Computed values

DFT (PBEsol) run on Al3Cu2NiSc2Zr [Amm2] finished: density of states N(E) averaged over approximately EF ± 0.4 eV = 0.659 states/eV per atom
DFT (r2SCAN) run on CP2S3Sc6 [C2/m] finished: ε2 at 0.5 eV excluding the intraband (Drude) term = 8.4, ε2 at 0.75 eV excluding the intraband (Drude) term = 4.0, ε2 at 1 eV excluding the intraband (Drude) term = 2.7, ε2 at 1.25 eV excluding the intraband (Drude) term = 1.9, ε2 at 1.5 eV excluding the intraband (Drude) term = 1.6, ε2 at 2 eV excluding the intraband (Drude) term = 3.5
DFT (r2SCAN) run on ZrTi2Fe4As4 [Pm] finished: electric field gradient Vzz at Zr = -3.90 ×10²¹ V/m², EFG asymmetry (Zr) = 0.87, size of the Zr NMR quadrupolar coupling CQ = 16.6 MHz, highest zero-field quadrupole resonance frequency of the Zr nuclei = 4.48 MHz
DFT (r2SCAN) run on Cu2Ho2In [P4/mbm] finished: number of 5p electrons per indium atom in filled states = 2.5, occupied In 5p band center relative to the Fermi level = -2.20 eV
hybrid DFT (HSE06) run on alpha-hexaboron monoxide, B 1s core level finished: binding energy relative to the valence band maximum = 187.21 eV
r2SCAN+rVV10 run on Cmcm YBO3(100) on Cmcm SnSe(010) finished: shortest interatomic distance across the interface = 2.35 Å
DFT (r2SCAN) run on AgMg2Pt2Sc5 [P4/mbm] finished: width of the hyperbolic frequency range = 0.00 eV, average interband dielectric loss factor ε″ over the 800–2500 nm band = 37
r2SCAN+rVV10 run on CdMg2Se5Zn2 [I-4m2] finished: K0 = 58 GPa
DFT (r2SCAN) run on Al23B50 [P-1] finished: average Bader volume per Al atom = 4.1 Å^3, average Bader volume per B atom = 10.6 Å^3
r2SCAN+U run on NiGe(BO3)2 [R-3] (remark: without LO-TO splitting) finished: highest Γ-point phonon frequency = 1253 cm^-1
DFT-LDA run on LaAuAs [P63/mmc] finished: heat of formation = -1.00 eV per atom
DFT (r2SCAN) run on HfRhRuTi [F-43m] finished: number of 4d electrons per rhodium atom in filled states = 8.3, occupied Rh 4d band center relative to the Fermi level = -3.69 eV
r2SCAN+U run on CaCrLaO6W [Pc] finished: computed direct-gap volume deformation potential aV = 1.02 eV, logarithmic volume derivative of the magnetic moment = 0.34, bulk modulus (K) = 187 GPa
DFT (r2SCAN) run on Ba2CaO6Pd [Fm-3m] finished: L* (CIELAB colour) = 40, CIELAB a* (+ red, − green) = -10, yellowness (b*) = -11, chroma (C*ab) = 14
r2SCAN+U run on BMnO4Sr [Pnma] finished: E_above_hull = 0.0 meV atom⁻¹, ρ = 4.36 g/cm³
DFT (r2SCAN) run on Ba2SrCaCu [P4/mmm] finished: λ_dip (reflectance) = 440 nm, reflectance R(λ_dip) = 35 %
r2SCAN+rVV10 shifted to the HSE06 gap run on C5H3BrO2 [P21/c] finished: refractive index in the long-wavelength limit = 1.81, optical permittivity ε_opt = 3.29, index of refraction n for 589 nm light = 1.87, long-wavelength refractive-index anisotropy = 0.336, birefringence (λ = 589 nm) = 0.363, Vd = 17
MS1 run on MnAl2Ge [Cmcm], spins alternating (001) planes finished: average volume per atom = 14.7 Å^3/atom
hybrid DFT (HSE06) run on CaF9Fr3Mn2 [P-3m1] finished: max. abs. magnetic moment per Mn atom (within atomic spheres) = 4.32 μB
DFT (r2SCAN) run on Ga3NPSb [P3m1], applied [0001]–[11-20] shear of +1.5% finished: average nearest-neighbour interatomic distance = 2.212 Å, shortest center-to-vertex distance in the Sb coordination polyhedron = 2.529 Å, longest Sb bond length in the first coordination shell = 2.697 Å
DFT (PBEsol) run on ZrNiSn (zirconium nickel stannide) [P63mc] (remark: doubtful) finished: ρph(300 K) in the ab plane = 32.44 uOhm cm, phonon contribution to the c-axis resistivity at 300 K = 78.56 uOhm cm, electron-phonon coupling strength λ = 0.105, electron mean free path (EMFP) at 300 K = 27.81 nm
r2SCAN+SOC run on Cu2HgSSiTe3 [Cm], electrons (remark: The undoped crystal's own electrons and holes change the coefficient by 10 μV/K or more up to 10¹⁹ per cm³ at 600 K and up to 10¹⁹ at 900 K, and the second set's often at heavier doping and lower temperature too. Those values hang on the gap, and on giving electrons and holes the same relaxation time. r2SCAN usually makes a gap too narrow. HSE06 gives these bands a gap of 0.70 eV) finished: thermopower at 900 K for a doping level of 1e+18 cm⁻³ = -85 uV/K, thermopower at 900 K for a doping level of 1e+19 cm⁻³ = -151 uV/K, thermopower at 900 K for a doping level of 1e+20 cm⁻³ = -134 uV/K
hybrid DFT (HSE06) run on Ag2IrO4Sc [P-31m] finished: magnetization M = 0.00 Bohr magnetons per atom
optB86b-vdW run on 1T-SiTe2 [P-3m1] finished: ρ = 5.68 g/cm³, decomposition energy ΔEd (compound minus competing phases) = 73 meV atom⁻¹, N(EF) = 0.56 per eV per atom [lab value: SiTe2 (phase not stated): density = 4.39 g/cm³]